Calculated properties

At the r²SCAN+rVV10 level, Mn<sub>6</sub>Sb<sub>2</sub>Se<sub>3</sub> (R3m, No. 160) shows a conventional cell volume (hexagonal axes, 33 atoms) of 676.5 Å³.

According to revPBE, cubic BaZrO<sub>3</sub> has a conventional cell volume (Z = 1) of 76.85 Å³.

At the Stillinger-Weber (force field) level, Hg<sub>4</sub>Se<sub>3</sub>Te (R3m, No. 160) shows a conventional cell volume (hexagonal axes) of 707.1 Å³, a number of formula units Z of 3 and a volume per atom of 29.46 Å³.

According to N12, HgPbS<sub>2</sub> (P-4m2, No. 115) has a conventional cell volume (4 atoms) of 120.7 Å³.

At the r2SCAN level, GaTi5S8 (C2/m) shows a conventional cell volume (Z = 2) of 520.2 Å³ and a volume per atom of 18.58 Å³.

According to r²SCAN+U, Sr<sub>16</sub>BeCr<sub>7</sub>W<sub>8</sub>O<sub>48</sub> (C2, No. 5) has a conventional cell volume (160 atoms) of 1930 Å³ and a volume per atom of 12.06 Å³.

At the PBE level, ZrSi<sub>3</sub>O<sub>8</sub> (Pm, No. 6) shows a conventional cell volume of 171.0 Å³ and a number of formula units Z of 1.

According to r2SCAN, TiMo (Pm-3m, No. 221) has a conventional cell volume (Z = 1) of 31.37 Å³.

According to r2SCAN, Cs2AgCoI5Cl (Cm) has a conventional cell volume (20 atoms) of 773.3 Å³ and a volume per atom of 38.67 Å³.

At the r2SCAN level, Si<sub>6</sub>XeO<sub>12</sub> (R-3, No. 148) shows a conventional cell volume (hexagonal axes, Z = 3) of 977.0 Å³.

At the r2SCAN level, Ba2Sr2HfSnS8 (Pm) shows a conventional cell volume (14 atoms) of 405.9 Å³.

According to r²SCAN+rVV10, Tl<sub>2</sub>AgSrCl<sub>5</sub> (Cmc2<sub>1</sub>, No. 36) has a conventional cell volume (36 atoms) of 1012 Å³.

At the r2SCAN level, K<sub>2</sub>NaMg<sub>4</sub>Ga<sub>4</sub>NH<sub>2</sub>O<sub>2</sub>F<sub>24</sub> (P1, No. 1) shows a conventional cell volume of 543.6 Å³, a number of atoms in the cell of 40 and a volume per atom of 13.59 Å³.

According to PBEsol, Ti<sub>5</sub>RuFe<sub>4</sub> (P4/mmm, No. 123) has a conventional cell volume (10 atoms) of 127.3 Å³ and a volume per atom of 12.73 Å³.

According to PBEsol, Pd<sub>2</sub>SeS<sub>3</sub> (P2<sub>1</sub>, No. 4) has a conventional cell volume of 231.9 Å³ and a number of formula units Z of 2.

According to PBEsol, TiWCu (P4/nmm, No. 129) has a conventional cell volume of 85.85 Å³ and a number of atoms in the cell of 6.